First-principles data

[r²SCAN+U and HSE06] LiCeO2 [P21/c]: band center of the strongest IR absorption = 240 cm⁻¹, I_IR of the strongest band = 849 km/mol, total integrated IR intensity = 3256 km/mol, highest polar LO phonon frequency = 665 cm⁻¹
[LDA] ordered CuAlSe0.5S1.5 [C2, no. 5], -1% uniaxial strain along [010]: V/N = 18.3 A^3/atom
[DD-RSH-CAM] La2O2Se [P-3m1, no. 164], interstitial hydrogen atom (H_i): (+1/-1) charge transition level above the VBM = 2.20 eV, (+1/-1) charge transition level below the CBM = 1.73 eV
[mBEEF] CaZn2GaAl intermetallic [Imm2, no. 44], (100)-oriented surface, 12.2 Å film: workfunction = 4.08 eV
[r2SCAN] Sc5SeS5 [C2/m, no. 12], neutral scandium monovacancy (VSc), site 2a at 0 0 0, Sc-rich: defect formation energy without geometry optimisation = 1.83 eV, change in total magnetic moment = 0.0 μ_B
[r²SCAN+rVV10] zinc gallium chromium telluride (Zn2GaCr3Te8) [R-3m, no. 166]: computed band-gap energy (incl. SOC) = 0.09 eV
[r2SCAN] double perovskite Sr2YbSbO6, 121Sb Mössbauer spectrum: δ(Sb) relative to InSb = 8.39 mm/s, Sb quadrupole coupling constant = 0.33 mm/s, EFG V_zz (Sb) = 0.76 ×10²¹ V/m², EFG asymmetry parameter η at the Sb site = 0.98
[r2SCAN] ordered CuGaSe0.5S1.5(20-1) slab [C2, no. 5]: specific surface energy = 0.54 J m-2
[r²SCAN+rVV10 with HSE06 band edges] MgGeSb2 [I-42d], Al on Ge's site: (0/-1) charge transition level above the VBM = 0.02 eV, (0/-1) charge transition level below the CBM = 0.98 eV
[r²SCAN+U+rVV10] Ba8Y4CuMo3O24 [I4/mmm]: heat of formation = -3.00 eV per atom
[r2SCAN] Ni5Pt6Al [C2/m]: DOS at E_F with SOC = 0.79 per eV per atom, cohesive energy E_c including the spin-orbit interaction = 5.08 eV per atom
[r2SCAN] AgCuAl2S4 [I-42m]: maximum phonon frequency = 497 cm⁻¹, maximum longitudinal phonon frequency at the Gamma point = 495 cm⁻¹, mean phonon frequency = 239 cm⁻¹, Debye temperature from the mean phonon frequency = 459 K, largest gap in the phonon spectrum = 44 cm⁻¹, E_ZPE = 44.5 meV/atom
[LDA] orthorhombic CrB: heat of formation = -0.58 eV per atom [observed: formation enthalpy = -75.31 kJ/mol, or -0.3903 eV/atom (298 K)]
[r2SCAN] CsY2Ag3S5 [Cmcm]: E above hull = 0.0 meV/atom, cohesive energy (E_coh) = 4.35 eV per atom, ρ_calc = 5.04 g/cm3
[r2SCAN] LaMgInSn intermetallic [Pmmm, no. 47]: real relative permittivity (n² − k²) at 633 nm = -12, Im(ε) at 633 nm = 19
[r²SCAN+rVV10] Tl2TeS3 [Pnma]: G-modulus = 9.4 GPa, modulus of elasticity = 24.8 GPa, lateral contraction ratio ν = 0.32, ρ_calc = 6.44 g/cm3, bulk modulus under hydrostatic loading = 22.0 GPa, universal elastic anisotropy (A_U) = 3.3
[PBEsol] Pb6S3SeTe2 [C2/m, no. 12]: computed minimum direct band gap = 0.330 eV
[BEEF-vdW] m-LaNbO4, substitutional phosphorus impurity at the oxygen site (PO) (site 2 of 2), 1 in 16 (remark: doubtful: it includes the strain energy of another functional's geometry): ΔE_sub = 6.79 eV
[SevenNet-l3i5 (machine-learned potential)] MoIrGeSi [Cmmm, no. 65]: compression modulus = 227 GPa
[r2SCAN] TiNb6Mn2 intermetallic [C2/m, no. 12]: G-modulus = 47.5 GPa, modulus of elasticity = 127 GPa, lateral contraction ratio ν = 0.33, ρ_calc = 7.81 g/cm3, bulk modulus under hydrostatic loading = 125 GPa, universal elastic anisotropy (A_U) = 0.07
[r2SCAN] LiN3 [R-3m], +2.25% shear strain between [0001] and [1-100]: strain energy per atom = -0.320 meV/atom, shearing stress = -0.416 GPa
[r2SCAN] Ta3Al [Pm-3n] (remark: metallic, and in good metals electrons carry most of the heat): B/G = 4.87, longitudinal elastic wave velocity (v_l) = 4.17 km/s, transverse elastic wave velocity v_t = 1.67 km/s, average elastic wave velocity v_m = 1.89 km/s, θ_D = 218 K, lower limit of lattice thermal conductivity = 0.62 W m⁻¹ K⁻¹
[r²SCAN+rVV10] Cs2PaCl2F4 [C2/m]: V/N = 25.5 A^3/atom
[LDA] Kr [Fm-3m, no. 225], +3% biaxial strain in the (111) plane: computed minimum direct band gap = 6.759 eV [observed: unstrained Kr (solid, Fm-3m): band gap = 11.7 eV (from Wannier series limit, n=2 and 3 lines, optical exciton series)]
[r²SCAN + spin-orbit coupling] β-CdC2O4, electron transport: largest ratio of power factor to scattering time at 300 K = 15 ×10¹⁰ W/(m K² s), largest ratio of power factor to scattering time at 600 K = 27 ×10¹⁰ W/(m K² s), largest ratio of power factor to scattering time at 900 K = 30 ×10¹⁰ W/(m K² s)
[r2SCAN] FrBrCl [C2/m, no. 12], at 2 GPa: a-axis length = 21.41 angstrom, b lattice parameter = 4.677 angstrom, length of lattice vector c = 4.677 angstrom, ρ_calc = 4.918 g/cm3, mean nearest-neighbour (NN) spacing = 2.871 angstrom, shortest bond length from Cl to its first coordination sphere = 2.787 angstrom
[r²SCAN with hybrid band edges] Hf0.6Ta0.4O2.2 gate dielectric on GaN (remark: a learned potential made the glass; this method failed a lab check: barrier for electrons): electron barrier height = 1.575 eV
[r2SCAN] YCoGa6 intermetallic [P4/mmm, no. 123]: V/N = 17.1 A^3/atom
[HSE06] uranium titanium fluoride (UTiF6) [Immm, no. 71]: computed minimum direct band gap = 1.65 eV
[LDA] ordered Si0.5Sn0.5(10-10) slab [P-3m1, no. 164], 3.7 Å film, hydrogen-capped (remark: doubtful: it includes the strain energy of another functional's geometry): surface energy referenced to the bulk and molecular H2 = 0.147 J m-2
[BEEF-vdW] CdSiPBi [I212121, no. 24]: lowest zone-centre optic mode frequency (negative when imaginary) = 28.82 cm⁻¹
[r²SCAN+U] α-Fe2O3, neutral iron monovacancy (VFe), Fe-rich: change in total magnetic moment = 2 μ_B